First-principles data

| Crystal | Symmetry | Case | Functional | Remark | Result |
|---|---|---|---|---|---|
| AlIn₂Sb₃ | I4̄m2 | Al vacancy defect (v_Al) | r²SCAN+rVV10 with HSE06 band edges | further charges may be stable | number of unpaired electrons in the +1 charge state 0.00; number of unpaired electrons in the -2 charge state 1; number of unpaired electrons in the -3 charge state 0.00 |
| CuIr₂Ti | I4/mmm | - | PBEsol | - | theoretical energy band gap 0.00 eV |
| WC (101̄1) [P6̄m2] on a Sb (0001) [R3̄m] substrate | - | - | r²SCAN+rVV10 | - | work of separation 1.90 J/m²; shortest interfacial contact distance 2.67 Å; ΔΦ (WC relative to Sb) -0.03 eV |
| Bi₂SnBa₇O₂ | I4/mmm | (101) face, outermost layer Ba, subsurface Bi | r²SCAN+rVV10 | - | work function 2.49 eV |
| Mg₃LaAs₃ | P6₃/mmc | - | r²SCAN with spin–orbit coupling | The undoped crystal's own electrons and holes change the coefficient by 10 μV/K or more up to 10¹⁸ per cm³ at 900 K, and the second set's often at heavier doping and lower temperature too. Those values hang on the gap, and on giving electrons and holes the same relaxation time. r2SCAN usually makes a gap too narrow. HSE06 gives these bands a gap of 1.20 eV | intrinsic Seebeck coefficient along the a axis at 600 K -571 uV/K; intrinsic Seebeck coefficient along the a axis at 900 K -424 uV/K |
| Ga₃Fe | P4₂/mnm | - | r2SCAN | - | bulk elastic modulus 118 GPa |
| Ca₃PBr₃ | I4₁32 | - | r²SCAN+rVV10 | - | nearest-neighbour Ca–P distance 2.82 Å; nearest-neighbour Ca–Br distance 2.96 Å |
| BiCu₂Sr₂Sb | P4̄m2 | - | r2SCAN | - | heat of formation -0.58 eV/atom |
| BaLiAs | P6̄m2 | free holes | HSE06 with spin–orbit coupling | - | Seebeck coefficient (1e+18 cm⁻³ doping, 300 K) 423 uV/K; Seebeck coefficient (1e+19 cm⁻³ doping, 300 K) 235 uV/K; Seebeck coefficient (1e+20 cm⁻³ doping, 300 K) 100 uV/K; Seebeck coefficient (1e+21 cm⁻³ doping, 300 K) 37 uV/K |
| SnCaTe₂ | P4/mmm | - | r2SCAN | - | electronic band gap at the r2SCAN level without SOC 0.40 eV |
| SrV(BO3)2 | P-1 | - | r²SCAN+U | - | critical temperature for antiferromagnetic order 5.3 K; mean-field ordering temperature 9.4 K; Weiss temperature -1.8 K; magnon band width 6.8 meV; max. magnon speed 2.5 km s⁻¹; min. magnon speed 0.67 km s⁻¹ |
| PdSiS₃ | C2/m | - | rev-vdW-DF2 | - | heat of formation -0.56 eV/atom |